SevenNet-0 (machine-learned potential) run on orthorhombic Hg4S2SeTe (Pmmm, no. 47) finished: cell volume V = 197.1 Å³, number of formula units Z = 1
MACE-MPA-0 (machine-learned potential) run on orthorhombic ZrTaTi6Si8 (Pmm2, no. 25) finished: cell volume V = 243.3 Å³, number of atoms in the cell = 16, volume per atom = 15.21 Å³
rev-vdW-DF2 run on trigonal AsSCl (P3m1, no. 156) finished: cell volume V = 67.28 Å³, number of formula units Z = 1
DFT (r2SCAN) run on monoclinic Fe2Pd5Pt5 (C2/m, no. 12) finished: cell volume V = 353.3 Å³, number of formula units Z = 2
SevenNet-l3i5 (machine-learned potential) run on ScIn2AlO6 (R3) finished: cell volume V (hexagonal axes) = 350.4 Å³, number of formula units Z = 3
r²SCAN+SOC run on tetragonal YCuP (I41md, no. 109) finished: cell volume V = 210.2 Å³, number of formula units Z = 4, volume per atom = 17.52 Å³
r²SCAN+rVV10 run on monoclinic Cs2TaCl4F2 (C2/m, no. 12) finished: cell volume V (Z = 2) = 510.1 Å³
DFT (r2SCAN) run on orthorhombic Mg5Pd2Ag (Pbam, no. 55) finished: cell volume V (Z = 2) = 281.0 Å³, volume per atom = 17.56 Å³
DFT (r2SCAN) run on CrRuIrGa (F-43m) (remark: not the ground state) finished: cell volume V = 215.4 Å³, number of atoms in the cell = 16
hybrid DFT (HSE06) run on hexagonal NbNi6Ge6 (P6/mmm, no. 191) finished: cell volume V = 167.4 Å³, number of atoms in the cell = 13
r²SCAN+rVV10 run on Nd7DySe8 (Fm-3m) finished: cell volume V (Z = 4) = 1658 Å³, volume per atom = 25.90 Å³
DFT (PBEsol) run on monoclinic TiMo5N6 (C2/m, no. 12) finished: cell volume V (24 atoms) = 232.8 Å³, volume per atom = 9.702 Å³